{"compound": "hexagonal GaSiO2", "space_group": "P-6m2, #187", "method": "r2SCAN", "conventional cell volume [Å³]": 292.2, "number of formula units Z": 4}
{"compound": "orthorhombic Sr2AgZn3", "space_group": "Fmmm, #69", "method": "r2SCAN", "unit cell volume [Å³]": 1227, "number of atoms in the cell": 48, "volume per atom [Å³]": 25.56}
{"compound": "trigonal LuHfC", "space_group": "P3m1, #156", "method": "r2SCAN", "unit cell volume (Z = 2) [Å³]": 108.0}
{"compound": "RbAuBr3", "space_group": "C2/m", "method": "r2SCAN+rVV10", "volume of the unit cell (20 atoms) [Å³]": 648.4}
{"compound": "hexagonal TaW4TiN6", "space_group": "P-6m2, #187", "method": "r2SCAN", "cell volume V [Å³]": 123.0, "number of formula units Z": 1}
{"compound": "Ir2Rh3Ag", "space_group": "P3m1", "method": "SCAN+rVV10", "conventional cell volume (6 atoms) [Å³]": 84.30}
{"compound": "tetragonal Li4TcH5", "space_group": "I4/m, #87", "method": "r2SCAN", "cell volume V (20 atoms) [Å³]": 161.2}
{"compound": "cubic NdNi3C", "space_group": "Pm-3m, #221", "method": "SevenNet-l3i5 (machine-learned potential)", "unit cell volume (Z = 1) [Å³]": 64.50}
{"compound": "tetragonal Ir5Pt3", "space_group": "P4/mmm, #123", "method": "HSE06", "volume of the conventional unit cell [Å³]": 115.4, "number of atoms in the cell": 8}
{"compound": "orthorhombic MgBeO2", "space_group": "Pmn21, #31", "method": "r2SCAN", "cell volume V (48 atoms) [Å³]": 391.2, "volume per atom [Å³]": 8.150}
{"compound": "tetragonal Mg2RuPdIn2", "space_group": "P42/nnm, #134", "method": "r2SCAN", "volume of the unit cell (12 atoms) [Å³]": 247.9}
{"compound": "Ni2InAlO5", "space_group": "P21", "method": "HSE06", "unit cell volume (72 atoms) [Å³]": 760.3}
{"compound": "monoclinic Hg4Cd30Te", "space_group": "C2/m, #12", "method": "r2SCAN+rVV10", "unit cell volume (70 atoms) [Å³]": 1561, "volume per atom [Å³]": 22.30}
{"compound": "tetragonal LaTeF", "space_group": "P4/nmm, #129", "method": "r2SCAN", "volume of the conventional unit cell [Å³]": 141.9, "number of atoms in the cell": 6}
{"compound": "tetragonal CH4N2Se", "space_group": "P4/nmm, #129", "method": "r2SCAN+D3(BJ)", "conventional cell volume [Å³]": 188.0, "number of formula units Z": 2}
{"compound": "monoclinic Gd2ZnIrO6", "space_group": "P21/c, #14", "method": "PBE+U", "volume of the conventional unit cell [Å³]": 244.2, "number of atoms in the cell": 20}
{"compound": "monoclinic Cu2ScTe3", "space_group": "C2/m, #12", "method": "r2SCAN+rVV10", "unit cell volume [Å³]": 590.6, "number of formula units Z": 4}
{"compound": "tetragonal Sr3CaMn2O8", "space_group": "P4mm, #99", "method": "PBE+U", "unit cell volume [Å³]": 181.2, "number of formula units Z": 1}
{"compound": "orthorhombic Y2Ru3Ge5", "space_group": "Ibam, #72", "method": "r2SCAN", "unit cell volume (40 atoms) [Å³]": 701.2}
{"compound": "θ-tantalum mononitride", "space_group": "P-6m2, #187", "method": "PET-MAD-S 1.6 (machine-learned potential)", "volume of the conventional unit cell (2 atoms) [Å³]": 21.47}
{"compound": "tetragonal Ca2Ni2O5", "space_group": "P4/mmm, #123", "method": "SG4", "volume of the unit cell (9 atoms) [Å³]": 99.27, "volume per atom [Å³]": 11.03}
{"compound": "orthorhombic ZrV3Mo2Ge4", "space_group": "Amm2, #38", "method": "PBEsol", "volume of the unit cell [Å³]": 300.1, "number of formula units Z": 2, "volume per atom [Å³]": 15.00}
{"compound": "monoclinic Zr2NiPb", "space_group": "P21/m, #11", "method": "N12", "unit cell volume (8 atoms) [Å³]": 161.8}
{"compound": "monoclinic La2Ni2Sn", "space_group": "C2/c, #15", "method": "r2SCAN", "unit cell volume [Å³]": 444.8, "number of atoms in the cell": 20}